Simulation summary

We ran r²SCAN on FeCoNi<sub>4</sub>S<sub>8</sub> (F-43m) and found that its S 3p electron count per atom (filled states) is 4.6 and its occupied S 3p band center relative to the Fermi level is -3.86 eV.
When Cr<sub>8</sub>V (I4/mmm) is calculated with r²SCAN, the magnetic moment per atom is 0.00 μB/atom.
When RuMnSrP<sub>2</sub> (I-4m2) is calculated with PET-OMat-S (machine-learned potential) (remark: not the ground state), the bulk modulus B<sub>0</sub> is 68 GPa.
We ran RPA+ on HSE06's orbitals on interstitial F diffusion in α-quartz silica (-1 charge state) (remark: this method missed its lab check) and found that its migration energy along the [0 0 1] direction is 0.28 eV.
When the (211) surface of PbSe (Pm-3m) (ending in PbSe over PbSe) is calculated with r2SCAN+rVV10, the mean in-plane tensile surface stress is 0.0 N/m.
When ordered Nb<sub>0.5</sub>Ta<sub>0.5</sub>Ru<sub>2</sub> (Amm2) is calculated with SevenNet-l3i5 (machine-learned potential), the formation energy from the elements is -0.18 eV per atom.
When ordered Sr<sub>0.8</sub>Ca<sub>0.2</sub>Te (I4/mmm) is calculated with r2SCAN+rVV10, the stiffness coefficient c<sub>11</sub> is 67.2 GPa, the stiffness coefficient c<sub>12</sub> is 33.6 GPa, the stiffness coefficient c<sub>13</sub> is 11.2 GPa, the stiffness coefficient c<sub>33</sub> is 90.2 GPa, the stiffness coefficient c<sub>44</sub> is 16.9 GPa and the stiffness coefficient c<sub>66</sub> is 39.4 GPa.
When a PbS(100) (Fm-3m)/K2PtCl6(100) (Fm-3m) stack is calculated with r2SCAN+rVV10 with HSE06 band edges, the valence band lineup (PbS measured from K<sub>2</sub>PtCl<sub>6</sub>) is 2.21 eV.
We ran r²SCAN on Tl<sub>4</sub>Cs<sub>2</sub>O<sub>7</sub> (P-31m) and found that its CBM effective mass is 0.18 m₀.
We ran r2SCAN with HSE06 band edges on a Sn antisite on the Ge site (Sn<sub>Ge</sub>) in ordered Sn<sub>0.75</sub>Ge<sub>0.25</sub>O<sub>2</sub> (Immm) (Δμ at the growth limit of lowest defect ΔH<sub>f</sub>) (remark: Its formation energy is below zero at every Fermi level, so either the crystal takes up this defect in bulk, or a competing phase that would limit it isn't listed) and found that its ΔH<sub>f</sub> (E<sub>F</sub> = E<sub>VBM</sub> + E<sub>g</sub>/2) is -0.24 eV.
We ran r²SCAN on V<sub>2</sub>TiO<sub>6</sub> (P2<sub>1</sub>/m) and found that its G-modulus is 121 GPa and its E is 303 GPa.
When SnAcCaN<sub>3</sub> (Pmmn) is calculated with r²SCAN, the m<sub>e</sub>* (DOS) is 0.28 m₀, the N<sub>C</sub> (300 K) is 3.7e+18 cm^-3, the energy separation to the next conduction band is 0.60 eV, the effective hole mass is 0.69 m₀, the valence-band density-of-states effective mass is 1.7 m₀ and the effective valence band density of states (300 K) is 5.4e+19 cm^-3.
We ran MACE-MPA-0 (machine-learned potential) on Rh<sub>4</sub>HfLa<sub>2</sub>Ge<sub>3</sub> (P-4m2) ((100) plane strained biaxially by +1%) and found that its energy relative to the unstrained structure is 1.824 meV atom⁻¹ and its average in-plane normal stress (+ tensile, − compressive) is 1.463 GPa.
When the HoRh(110) (Pm-3m)/Cu<sub>2</sub>CdSiTe<sub>4</sub>(110) (I-42m) interface is calculated with r2SCAN+rVV10 (remark: this method failed a lab check: work of separation), the ideal work of separation (W<sub>sep</sub>) is 1.73 J m-2.
When As in place of Si at the interface of TiSi(010) on Si(110) (1.59×10¹⁴ per cm²) is calculated with r²SCAN (remark: the contact is strongly strained; an idealized interface; this method failed its lab check), the ΔE vs. main interface site (Si site, Si interior) is 1.03 eV, the energy on the substitutional site in the fifth atomic layer of Si relative to the main interface site is 0.96 eV, the relative energy (Si site in the 3rd Si atomic layer vs. main interface site) is 0.83 eV, the energy at the substitutional site in the second Si atomic layer relative to the main interface site is 0.49 eV, the energy of the substitutional solute in the first atomic layer on the Si side, relative to the primary interface site is 0.00 eV and the dopant energy on the Si sublattice deep inside TiSi, relative to the primary interface site is 0.75 eV.
When Pt replacing Ir (Pt<sub>Ir</sub>) in GaNiIr<sub>2</sub> (Fm-3m) (substituted fraction x = 1/16) is calculated with r2SCAN+rVV10, the substitutional energy is -0.24 eV.